First-principles data

At the DD-RSH-CAM level, O vacancy in Sr(NO3)2 (Pa-3) shows a charge-state transition level (1+/0) referenced to the VBM of 3.38 eV, a charge-state transition level (1+/0) under the CBM of 5.88 eV, a charge-state transition level (0/1-) referenced to the VBM of 8.51 eV and a charge-state transition level (0/1-) under the CBM of 0.75 eV. At the r2SCAN+D3(BJ) level, the neutral point defect Ta(Se) (next to 1 Sn and 2 Ta) in HfTa2SnSe8 (P2/m, no. 10) (36-atom host supercell, chemical potentials taken from the elemental phases) shows an E_form of 2.46 eV.